DFT results

Q: What does r2SCAN+U give for SrCoAs$_{2}$O$_{7}$ (P2$_{1}$/c, monoclinic) (600 K)?
A: The median phonon mean free path for heat conduction is 12 nm, the median v$_{g}$ of heat-carrying phonons is 2.5 km/s and the median heat-carrier lifetime is 4.2 ps.

Q: What does r2SCAN+U give for CoPtF$_{6}$ (P-31c, trigonal) (300 K)?
A: The median phonon mean free path for heat conduction is 27 nm, the median v$_{g}$ of heat-carrying phonons is 2.2 km/s and the median heat-carrier lifetime is 11 ps.

Task: estimate the r²SCAN result for FeGa (R-3m, rhombohedral) (600 K).
Answer: median phonon mean free path for heat conduction 14 nm, median v$_{g}$ of heat-carrying phonons 2.6 km/s and median heat-carrier lifetime 3.6 ps

Task: estimate the r2SCAN+U result for FeSn(BO$_{3}$)$_{2}$ (P-1, triclinic) (600 K).
Answer: median phonon mean free path for heat conduction 20 nm, median v$_{g}$ of heat-carrying phonons 3.6 km/s and median heat-carrier lifetime 5.1 ps

Task: estimate the r²SCAN result for face-centered cubic platinum (600 K).
Answer: median phonon mean free path for heat conduction 3.6 nm, median v$_{g}$ of heat-carrying phonons 1.9 km/s and median heat-carrier lifetime 1.6 ps

Task: estimate the r²SCAN result for Ca$_{2}$Pd$_{3}$O$_{8}$ (R-3m, rhombohedral) (300 K).
Answer: median phonon mean free path for heat conduction 89 nm, median v$_{g}$ of heat-carrying phonons 3.3 km/s and median heat-carrier lifetime 24 ps

Task: estimate the r²SCAN result for L12 NbRu$_{3}$ (Pm-3m, cubic) (600 K).
Answer: median phonon mean free path for heat conduction 12 nm, median v$_{g}$ of heat-carrying phonons 2.5 km/s and median heat-carrier lifetime 5.4 ps

Task: estimate the r²SCAN result for L21 Co$_{2}$FeAl (300 K).
Answer: median phonon mean free path for heat conduction 43 nm, median v$_{g}$ of heat-carrying phonons 3.5 km/s and median heat-carrier lifetime 13 ps